We ran r2SCAN on tetragonal SnPd<sub>2</sub>Tb<sub>2</sub> (P4/mbm) and found that its CIE L* is 75, its a* (CIELAB colour) is 2, its b* (CIELAB color) is 0.00 and its CIE 1976 a,b chroma is 2.
When Y2NiPd (Pmc21) is calculated with r2SCAN, the Y 4d PDOS per atom integrated over occupied states is 2.0, the centre of gravity of the occupied Y 4d states with respect to the Fermi energy is -2.07 eV, the Ni 3d PDOS per atom integrated over occupied states is 8.9, the centre of gravity of the occupied Ni 3d states with respect to the Fermi energy is -1.61 eV, the Pd 4d PDOS per atom integrated over occupied states is 9.3 and the centre of gravity of the occupied Pd 4d states with respect to the Fermi energy is -3.65 eV.
We ran HSE03+SOC on orthorhombic SiGe (Imm2) and found that its computed lowest direct bandgap is 1.533 eV.
We ran r2SCAN+rVV10 on germanium-antimony-selenium glass (49 at.% Ge, 12 at.% Sb and 39 at.% Se) (remark: a learned potential made the glass) and found that its mass density is 5.05 g/cm^3.